wurtzite ZnO, Bᵢ diffusion, charge state +3
functional: HSE06
remark: this method missed its lab check
Em in the (0 0 1) plane: 1.22 eV